monoclinic Cu2GeS3 (Cc), +0.5% biaxial strain in the (010) plane
functional: PET-OMat-S (machine-learned potential)
remark: without LO-TO splitting
highest-frequency Γ mode without LO–TO splitting: 371 cm-1

SrSnSeS (Pmm2)
functional: r2SCAN with spin–orbit coupling
remark: The undoped crystal's own electrons and holes change the coefficient by 10 μV/K or more up to 10¹⁸ per cm³ at 600 K and up to 10¹⁹ at 900 K, and the second set's often at heavier doping and lower temperature too. Those values hang on the gap, and on giving electrons and holes the same relaxation time. r2SCAN usually makes a gap too narrow. HSE06 gives these bands a gap of 0.47 eV
σ_cc/τ at zero doping and T = 300 K: 0.0021 ×10¹⁸ per Ω m s
σ_cc/τ at zero doping and T = 600 K: 0.12 ×10¹⁸ per Ω m s
σ_cc/τ at zero doping and T = 900 K: 0.61 ×10¹⁸ per Ω m s